## HfSi$_3$CGe$_3$ in R3m, No. 160
PET-OMat-S (machine-learned potential) results
C$_{44}$: 33.30 GPa
ν$_{VRH}$: 0.302
longitudinal acoustic velocity (polycrystalline average): 5.329 km/s
transverse sound velocity v$_t$ of the polycrystalline aggregate: 2.836 km/s
θ$_D$ from elastic constants: 347.2 K

## ZnCoON in P4/nmm, No. 129
r2SCAN results
splitting between the top valence band and the next same-spin band: 0.17 eV

## Ti3Ir2Ge3 in P-62m
r2SCAN results
imaginary dielectric function ε$_2$ (interband only) at 0.5 eV: 11
imaginary dielectric function ε$_2$ (interband only) at 0.75 eV: 16
imaginary dielectric function ε$_2$ (interband only) at 1 eV: 21
imaginary dielectric function ε$_2$ (interband only) at 1.25 eV: 28
imaginary dielectric function ε$_2$ (interband only) at 1.5 eV: 29
imaginary dielectric function ε$_2$ (interband only) at 2 eV: 28

## La$_2$Zr$_2$O$_7$(110)/Pd(110)
r2SCAN+rVV10 results
remark: this method missed its lab check
out-of-plane electronic dielectric constant of the film: 4.48

## Ta$_2$W$_2$Ag in I4/mmm, No. 139
r2SCAN results
N(E) within ~0.2 eV of E$_F$: 0.782 states/eV per atom
direction-averaged Drude plasma frequency: 3.767 eV
intraband plasma energy for polarisation parallel to the basal plane: 4.200 eV
intraband plasma energy for polarisation parallel to the c axis: 2.703 eV
product of resistivity and electron mean free path, averaged over directions: 12.76 10⁻¹⁶ Ω m²
in-plane ρ$_0$ × λ (⊥ c): 10.48 10⁻¹⁶ Ω m²

## C$_{18}$H$_{30}$N$_4$O$_8$S$_2$ in P$\bar{1}$, No. 2
r2SCAN+rVV10 results
E_above_hull: 170 meV atom⁻¹
E$_{coh}$: 4.51 eV atom⁻¹
mass per unit volume: 1.49 g/cm³

## Zr2P3S in P4mm
r2SCAN results
unscreened free-carrier plasma energy ħω_p: 4.91 eV
smallest principal Drude plasma energy ħω_p: 1.08 eV
energy of the lowest plasmon mode: 19.90 eV
α$_s$ (opaque sample): 47 %
visible light transmittance of a 10 nm film: 20 %
spectral width of the hyperbolic regime: 0.60 eV

## Ni$_5$In$_3$Ge$_2$ in Cmcm, No. 63
r2SCAN results
electron occupation of the 3d subshell per nickel atom: 8.9
occupied Ni 3d band center relative to the Fermi level: -2.02 eV
electron occupation of the 5s subshell per indium atom: 1.1
occupied In 5s band center relative to the Fermi level: -6.51 eV
electron occupation of the 5p subshell per indium atom: 2.2
occupied In 5p band center relative to the Fermi level: -4.28 eV

## ZrTiCr$_2$Ge$_2$ in P2$_1$/m, No. 11
r2SCAN results
B$_0$: 118 GPa

## samarium oxide (Sm$_2$O$_3$) in P$\bar{3}$m1, No. 164, temperature: 600 K
r2SCAN results
κ$_L$: 2.8 W/(m K)
lattice thermal conductivity κ$_l$ in the absence of isotopic disorder: 2.8 W/(m K)
lattice thermal conductivity at a grain size of 100 nm: 2.4 W/(m K)
phononic thermal diffusivity: 1.0 mm²/s
ρc_v: 2.68 MJ/(m³ K)
heat-capacity-weighted anharmonic linewidth (% of frequency): 6.7

## Bi2PoSe2 in R3m, sheet, 3 layers
vdW-DF-C09 results
cleaving energy: 0.64 J m⁻²

## guanidinium tribromocadmate (CdCN$_3$H$_6$Br$_3$) in C2/c, No. 15
r2SCAN+rVV10 results
E_above_hull: 20 meV atom⁻¹
E$_{coh}$: 3.55 eV atom⁻¹
mass per unit volume: 3.28 g/cm³

## Cu$_2$O(110)/rhombohedral GeTe(11$\bar{2}$0) heterojunction
r2SCAN+rVV10 with HSE06 band edges results
conduction-band edge of Cu$_2$O above that of GeTe: 0.69 eV

## WRhNi$_4$ in F$\bar{4}$3m, No. 216
SevenNet-0 (machine-learned potential) results
lowest Γ-point phonon frequency excluding acoustic modes (imaginary reported as negative): -63.40 cm^-1

## Sr$_3$Mo$_2$N$_6$ in Imm2, No. 44
r2SCAN results
remark: signs depend on the cell's orientation
second-harmonic generation coefficient d31: -34.7 pm/V
second-harmonic generation coefficient d32: -3.24 pm/V
second-harmonic generation coefficient d33: -3.05 pm/V

## Al3NbO7 in Pnma
PBEsol results
hole conductivity effective mass (directional harmonic mean): 3.384 mₑ

## La6RhSe3S2 in C2/m
r2SCAN+rVV10 results
zz component of the Rh electric-field-gradient tensor in its principal axis system: -7.23 ×10²¹ V/m²
EFG asymmetry (Rh): 0.78
zz component of the S electric-field-gradient tensor in its principal axis system: 0.27 ×10²¹ V/m²
EFG asymmetry (S): 0.16
S quadrupolar coupling constant C$_Q$ (absolute value): 0.453 MHz
highest nuclear quadrupole resonance frequency of sulfur: 0.228 MHz

## Nb12ZnSn3 in Pmmm
r2SCAN results
Nb–Nb nearest-neighbor distance: 2.52 Å
d$_{NN}$(Nb–Zn): 2.88 Å
d$_{NN}$(Nb–Sn): 2.93 Å

## Ag$_2$HgSnS$_4$ in I$\bar{4}$2m, No. 121
r2SCAN+rVV10 results
B$_0$: 61 GPa

## Y2RuGe in P21/m
r2SCAN results
ρ × λ (worst axis): 65.5 ×10⁻¹⁶ Ω m²

## Ba$_2$MoCrO$_6$ in Fm$\bar{3}$m, No. 225, Al at the Mo position, 1/4 substitution
PBEsol results
N(E) within ~0.4 eV of E$_F$: 0.209 states/eV per atom
spin polarisation near the Fermi level: 21.85 %
total magnetization of the cell: 10.61 μB
maximum site-projected spin moment: 2.183 μB

## TlCuHfS$_3$(010) slab in Cmcm, No. 63, Tl-terminated, with 2 S beneath
r2SCAN results
average surface stress (f$_{xx}$ + f$_{yy}$)/2 (positive in tension): 0.2 N/m

## wurtz-stannite AgCd$_2$GaS$_4$(010) slab, atoms: as cut
HSE06, as a correction to r2SCAN+rVV10 results
surface IP (HSE06): 5.49 eV
E$_{vac}$ − E$_C$ (HSE06): 3.18 eV

## a-(SiO$_2$)$_{0.765}$(Al$_2$O$_3$)$_{0.176}$(SrO)$_{0.059}$
HSE06 results
remark: a learned potential made the glass
computed gap with tail states: 6.043 eV

## Ba3Hf2O7 in I4/mmm, at 300 K
r2SCAN results
lattice thermal conductivity along the a axis within a single 100 nm grain: 3.9 W/(m K)
lattice thermal conductivity along the b axis within a single 100 nm grain: 3.9 W/(m K)
grain-interior phonon thermal conductivity parallel to c at 100 nm grain size: 1.8 W/(m K)

## Rh$_3$Zn$_3$Ga in Cmmm, No. 65
r2SCAN results
Rh 4d contribution to N(E$_F$) in states per eV per Rh atom: 0.37
Zn 3d contribution to N(E$_F$) in states per eV per Zn atom: 0.011
Ga 4s contribution to N(E$_F$) in states per eV per Ga atom: 0.042
Ga 4p contribution to N(E$_F$) in states per eV per Ga atom: 0.22

## La$_4$Al$_6$O$_{15}$ in C2/c, No. 15
r2SCAN results
m$_h$* at 6° from [10$\bar{1}$]: 7.5 mₑ
m$_h$* at 21° from [101]: 13 mₑ

## Nb$_5$Si$_3$(110)/PtSb(10$\bar{1}$0)
r2SCAN+rVV10 results
separation work: 2.90 J m⁻²
shortest interatomic distance across the interface: 2.34 Å
work function of Nb$_5$Si$_3$ minus that of PtSb: -0.55 eV

## AlSb–In$_{0.875}$Al$_{0.125}$As heterointerface grown on GaSb(001)
HSE06 + spin-orbit coupling results
conduction-band edge of In$_{0.875}$Al$_{0.125}$As above that of AlSb: -1.237 eV
valence-band edge of AlSb above that of In$_{0.875}$Al$_{0.125}$As: 0.230 eV
computed bandgap of AlSb: 1.456 eV
computed bandgap of In$_{0.875}$Al$_{0.125}$As: 0.448 eV

## TaNb$_2$Al in P4/mmm, No. 123
optPBE-vdW results
remark: doubtful
average electron speed at the Fermi level: 3.375 10⁵ m/s

## CeBrCl$_3$ in C2/m, No. 12
r2SCAN+rVV10 results
electron occupation of the 5d subshell per cerium atom: 1.9
electron occupation of the 4f subshell per cerium atom: 1.0
occupied Ce 4f band centre relative to the VBM: -1.27 eV
electron occupation of the 4p subshell per bromine atom: 5.2
occupied Br 4p band centre relative to the VBM: -1.32 eV
electron occupation of the 3p subshell per chlorine atom: 5.3

## CaRh$_3$SnGe in P$\bar{6}$m2, No. 187
r2SCAN results
electron occupation of the 4s subshell per germanium atom: 1.4
occupied Ge 4s band center relative to the Fermi level: -9.41 eV
electron occupation of the 4p subshell per germanium atom: 2.8
occupied Ge 4p band center relative to the Fermi level: -3.85 eV